| crystal | space group | functional | elastic shear modulus [GPa] | Young's modulus of elasticity [GPa] |
|---|---|---|---|---|
| VFeP | Pnma | r²SCAN | 138 | 345 |
| Mg4 O5 V1 | R-3m | r2SCAN+U | 130 | 310 |